DFT results

HSE06 + spin-orbit coupling gives p-type conduction in orthorhombic MgSiO3 perovskite a maximum power factor per unit relaxation time (PF/τ) at 300 K of 27 ×10¹⁰ W/(m K² s), a maximum power factor per unit relaxation time (PF/τ) at 600 K of 49 ×10¹⁰ W/(m K² s) and a maximum power factor per unit relaxation time (PF/τ) at 900 K of 58 ×10¹⁰ W/(m K² s).